First-principles data

Compound; Theory; Remark; W_sep [J/m^2]
Sb2Te(0001)/Bi2O2Se(103); r²SCAN+rVV10; this method failed a lab check: work of separation; 0.432